With r²SCAN, we obtain for AuAl3As2Se2 (P-4m2) a cell volume V of 188.9 Å³ and a number of formula units Z of 1.
With GGA-PBEsol, we obtain for LiCuSn2 (P-3m1) a unit-cell volume of 83.44 Å³, a number of atoms in the cell of 4 and a volume per atom of 20.86 Å³.